{"formula": "As4CdIn4Te", "sg": "I-4", "xc": "r²SCAN+rVV10", "cell volume (Z = 2) [Å³]": 588.6}
{"formula": "Ti6Al2N", "sg": "P-3m1", "xc": "r²SCAN+D3(BJ)-ATM", "cell volume (9 atoms) [Å³]": 134.4}
{"formula": "AsSc2Se", "sg": "R-3m", "xc": "r²SCAN+rVV10", "cell volume (hexagonal axes) [Å³]": 243.6, "number of atoms in the cell": 12, "volume per atom [Å³]": 20.30}
{"formula": "AgBaIn2", "sg": "R3m", "xc": "optB88-vdW", "cell volume (hexagonal axes) [Å³]": 374.4, "number of atoms in the cell": 12, "volume per atom [Å³]": 31.20}
{"formula": "NbMoS4", "sg": "P-3m1", "xc": "GFN1-xTB (tight binding)", "remark": "doubtful: it relaxed to a cell whose proportions differ from the given one's by over 8%", "cell volume [Å³]": 203.8, "number of formula units Z": 2}
{"formula": "HgSeTe2Zn2", "sg": "Cmc21", "xc": "r²SCAN+rVV10", "cell volume [Å³]": 677.0, "number of atoms in the cell": 24}
{"formula": "Hf2IrTc", "sg": "Fm-3m", "xc": "DFT-r2SCAN", "cell volume (Z = 4) [Å³]": 274.4}
{"formula": "ε-InSe", "sg": "P-6m2", "xc": "rev-vdW-DF2", "cell volume (8 atoms) [Å³]": 239.0}
{"formula": "BaCo2Ga4Mg2Sr", "sg": "P4/mmm", "xc": "DFT-PBEsol", "cell volume (10 atoms) [Å³]": 206.4}
{"formula": "AsBr6Li2Tl", "sg": "R-3", "xc": "r²SCAN+rVV10+SOC", "cell volume (hexagonal axes, 30 atoms) [Å³]": 893.7}
{"formula": "O7Pt2Tl2 pyrochlore", "xc": "DFT-r2SCAN", "cell volume [Å³]": 1058, "number of formula units Z": 8}
{"formula": "2H-aluminum phosphide", "xc": "DFT-HSE06", "cell volume [Å³]": 82.20, "number of atoms in the cell": 4, "volume per atom [Å³]": 20.55}
{"formula": "Al2As2GaSb", "sg": "P1", "xc": "DFT-HSE06", "cell volume (Z = 2) [Å³]": 298.5, "volume per atom [Å³]": 24.87}
{"formula": "Al5As3P2", "sg": "I-4m2", "xc": "PET-OMat-S (machine-learned potential)", "cell volume (20 atoms) [Å³]": 448.6}
{"formula": "BaCaO6Zr2", "sg": "Pmm2", "xc": "DFT-PBEsol", "cell volume (10 atoms) [Å³]": 143.6}
{"formula": "D022 vanadium trialuminide", "sg": "I4/mmm", "xc": "DFT-PBE", "cell volume (Z = 2) [Å³]": 117.4}
{"formula": "EuGe2Mn2", "sg": "I4/mmm", "xc": "DFT-r2SCAN", "cell volume [Å³]": 193.4, "number of atoms in the cell": 10}
{"formula": "Sn2Ga2S5", "sg": "P-3m1", "xc": "rev-vdW-DF2", "cell volume (9 atoms) [Å³]": 190.1}
{"formula": "Cd2Zr3", "sg": "I4/mmm", "xc": "DFT-PBEsol", "cell volume (10 atoms) [Å³]": 210.4}
{"formula": "Ag2CaPo4Sn", "sg": "I-42m", "xc": "r²SCAN+rVV10", "cell volume [Å³]": 613.3, "number of atoms in the cell": 16}
{"formula": "CaPbSr", "sg": "P63/mmc", "xc": "DFT-r2SCAN", "cell volume (6 atoms) [Å³]": 205.6}
{"formula": "Co2P2Rb", "sg": "I4/mmm", "xc": "DFT-HSE06", "cell volume (10 atoms) [Å³]": 181.9, "volume per atom [Å³]": 18.19}
{"formula": "pyrite-type GeN2", "sg": "Pa-3", "xc": "DFT (LDA)", "cell volume (Z = 4) [Å³]": 100.4}
{"formula": "AsS2Sc", "sg": "P1", "xc": "DFT-r2SCAN", "cell volume [Å³]": 193.3, "number of atoms in the cell": 8}